DFT results

CoIr4Zn intermetallic in No. 123 | hybrid DFT (HSE06) (remark: another spin order may be lower) | total magnetic moment per formula unit: 1.09 μB
rubidium silver holmium fluoride Rb2AgHoF6 in No. 124 | DFT (r2SCAN) (remark: another spin order may be lower) | total magnetic moment per formula unit: 4.0 μB
cinnabar-type mercury(II) telluride | r2SCAN+rVV10 | total magnetic moment per formula unit: 0.00 μB
NbTlO2Br2 in No. 38 | r2SCAN+rVV10 | total magnetic moment per formula unit: 0.00 μB
Ir3PbBi2 intermetallic in No. 191 | DFT (r2SCAN) | total magnetic moment per formula unit: 0.00 μB
copper zirconium ruthenium oxide Cu2ZrRuO6 in No. 10 | DFT (r2SCAN) | total magnetic moment per formula unit: 0.45 μB
full-Heusler GaMnCo2 | DFT (PBEsol) | total magnetic moment per formula unit: 4.07 μB
niobium lead carbide Nb2Pb2C in No. 164 | DFT (r2SCAN) | total magnetic moment per formula unit: 0.00 μB
Zr2GeO6 in No. 15 | DFT (r2SCAN) | total magnetic moment per formula unit: 0.00 μB
thallium cerium silver sulfide Tl2CeAg2S4 in No. 12 | hybrid DFT (HSE06) | total magnetic moment per formula unit: 0.00 μB
TaInOF4 in No. 123 | hybrid DFT (HSE06) | total magnetic moment per formula unit: 0.00 μB
strontium uranium nickel oxide Sr2UNiO6 in No. 225 | hybrid DFT (HSE06) (remark: another spin order may be lower) | total magnetic moment per formula unit: 2.0 μB